Computed values

According to r²SCAN, Y4HfN5 (I4, no. 79) has a modulus of rigidity (G) of 138 GPa and a Young's modulus (Y) of 331 GPa.

At the r²SCAN level, Y2ZrS5 (Pnma, no. 62) shows a modulus of rigidity (G) of 48.0 GPa, a Young's modulus (Y) of 122 GPa, a Poisson's ratio of 0.27, a theoretical density of 4.36 g/cm^3, a bulk modulus under hydrostatic loading of 89.3 GPa and a universal anisotropy index (5G_V/GR + KV/KR − 6) of 0.09.

At the r²SCAN level, K3B6O10Br (R3m, no. 160) shows a modulus of rigidity (G) of 37.2 GPa, a Young's modulus (Y) of 91.9 GPa, a Poisson's ratio of 0.24, a theoretical density of 2.68 g/cm^3, a bulk modulus under hydrostatic loading of 55.0 GPa and a universal anisotropy index (5G_V/GR + KV/KR − 6) of 1.7.

At the r²SCAN level, Sr2Ga2O5 (Ima2, no. 46) shows a modulus of rigidity (G) of 58 GPa and a Young's modulus (Y) of 151 GPa.

According to r²SCAN, Hf2NiCu3Ga2 (P3m1) has a modulus of rigidity (G) of 73.7 GPa, a Young's modulus (Y) of 191 GPa, a Poisson's ratio of 0.29, a theoretical density of 10.6 g/cm^3, a bulk modulus under hydrostatic loading of 154 GPa and a universal anisotropy index (5G_V/GR + KV/KR − 6) of 0.18.

At the r2SCAN+rVV10 level, La2O2Te (P-3m1) shows a modulus of rigidity (G) of 47 GPa and a Young's modulus (Y) of 121 GPa.

According to r²SCAN, ThBC (P4122) has a modulus of rigidity (G) of 76.9 GPa, a Young's modulus (Y) of 194 GPa, a Poisson's ratio of 0.26, a theoretical density of 9.29 g/cm^3, a bulk modulus under hydrostatic loading of 134 GPa and a universal anisotropy index (5G_V/GR + KV/KR − 6) of 0.76. Experimentally, it has a density of 9.47 g/cm³ (from unit cell).

According to r²SCAN, Sr2BiVO6 (Cmc21) has a modulus of rigidity (G) of 26 GPa and a Young's modulus (Y) of 68 GPa.

According to r2SCAN+rVV10, cubic caesium potassium antimonide has a modulus of rigidity (G) of 10.9 GPa, a Young's modulus (Y) of 26.7 GPa, a Poisson's ratio of 0.22, a theoretical density of 3.54 g/cm^3, a bulk modulus under hydrostatic loading of 15.9 GPa and a universal anisotropy index (5G_V/GR + KV/KR − 6) of 0.43.

According to r²SCAN, W2GeSi3 (P4/nmm) has a modulus of rigidity (G) of 194 GPa and a Young's modulus (Y) of 450 GPa.

At the r2SCAN+U level, Zn3CoO4 (Pmn21, no. 31) shows a modulus of rigidity (G) of 39.9 GPa, a Young's modulus (Y) of 110 GPa, a Poisson's ratio of 0.38, a theoretical density of 5.58 g/cm^3, a bulk modulus under hydrostatic loading of 149 GPa and a universal anisotropy index (5G_V/GR + KV/KR − 6) of 0.09.

At the r²SCAN level, Fe2Zn5 (P4/mbm, no. 127) shows a modulus of rigidity (G) of 53.8 GPa, a Young's modulus (Y) of 138 GPa, a Poisson's ratio of 0.28, a theoretical density of 7.50 g/cm^3, a bulk modulus under hydrostatic loading of 104 GPa and a universal anisotropy index (5G_V/GR + KV/KR − 6) of 1.1.

According to r²SCAN, ScCr6Si6 (P6/mmm) has a modulus of rigidity (G) of 136 GPa, a Young's modulus (Y) of 335 GPa, a Poisson's ratio of 0.23, a theoretical density of 5.23 g/cm^3, a bulk modulus under hydrostatic loading of 204 GPa and a universal anisotropy index (5G_V/GR + KV/KR − 6) of 0.12.

According to r²SCAN, Hf2ZrNiIr2Al3 (Amm2) has a modulus of rigidity (G) of 69.1 GPa, a Young's modulus (Y) of 183 GPa, a Poisson's ratio of 0.32, a theoretical density of 10.8 g/cm^3, a bulk modulus under hydrostatic loading of 172 GPa and a universal anisotropy index (5G_V/GR + KV/KR − 6) of 2.2.

At the r2SCAN+U level, Ca3Cr2O7 (Cmc21, no. 36) shows a modulus of rigidity (G) of 83.2 GPa, a Young's modulus (Y) of 214 GPa, a Poisson's ratio of 0.28, a theoretical density of 4.13 g/cm^3, a bulk modulus under hydrostatic loading of 165 GPa and a universal anisotropy index (5G_V/GR + KV/KR − 6) of 0.15.

At the r²SCAN level, Ba2Mg3Ge4 (C2/m, no. 12) shows a modulus of rigidity (G) of 34.9 GPa, a Young's modulus (Y) of 83.9 GPa, a Poisson's ratio of 0.20, a theoretical density of 4.64 g/cm^3, a bulk modulus under hydrostatic loading of 46.6 GPa and a universal anisotropy index (5G_V/GR + KV/KR − 6) of 0.27.

At the r²SCAN level, CrRuZn (I4mm, no. 107) shows a modulus of rigidity (G) of 86.9 GPa, a Young's modulus (Y) of 223 GPa, a Poisson's ratio of 0.28, a theoretical density of 9.02 g/cm^3, a bulk modulus under hydrostatic loading of 170 GPa and a universal anisotropy index (5G_V/GR + KV/KR − 6) of 2.1.

According to r2SCAN+rVV10, LaGe3 (Cmcm, no. 63) has a modulus of rigidity (G) of 47 GPa and a Young's modulus (Y) of 117 GPa.

According to r²SCAN, Sm3Cu3Sb4 (I-43d, no. 220) has a modulus of rigidity (G) of 54.5 GPa, a Young's modulus (Y) of 134 GPa, a Poisson's ratio of 0.22, a theoretical density of 8.31 g/cm^3, a bulk modulus under hydrostatic loading of 80.9 GPa and a universal anisotropy index (5G_V/GR + KV/KR − 6) of 0.00.

According to r2SCAN+U, NiTi(BO3)2 (R-3, no. 148) has a modulus of rigidity (G) of 100 GPa and a Young's modulus (Y) of 253 GPa.

According to r2SCAN+rVV10, silicon(IV) fluoride (I-43m, no. 217) has a modulus of rigidity (G) of 5.6 GPa, a Young's modulus (Y) of 14.5 GPa, a Poisson's ratio of 0.30, a theoretical density of 2.40 g/cm^3, a bulk modulus under hydrostatic loading of 12.1 GPa and a universal anisotropy index (5G_V/GR + KV/KR − 6) of 6.2. Measurements on it find a density of 2.18 g/cm³.

According to r²SCAN, ZrNbCo (Fmmm, no. 69) has a modulus of rigidity (G) of 38.0 GPa, a Young's modulus (Y) of 106 GPa, a Poisson's ratio of 0.39, a theoretical density of 8.10 g/cm^3, a bulk modulus under hydrostatic loading of 163 GPa and a universal anisotropy index (5G_V/GR + KV/KR − 6) of 1.2.

According to r²SCAN, Co7Al3 (C2/m, no. 12) has a modulus of rigidity (G) of 108 GPa, a Young's modulus (Y) of 270 GPa, a Poisson's ratio of 0.25, a theoretical density of 7.17 g/cm^3, a bulk modulus under hydrostatic loading of 178 GPa and a universal anisotropy index (5G_V/GR + KV/KR − 6) of 0.88.

At the r²SCAN level, MgRuSn (I4mm, no. 107) shows a modulus of rigidity (G) of 79.4 GPa, a Young's modulus (Y) of 194 GPa, a Poisson's ratio of 0.22, a theoretical density of 7.90 g/cm^3, a bulk modulus under hydrostatic loading of 114 GPa and a universal anisotropy index (5G_V/GR + KV/KR − 6) of 0.69.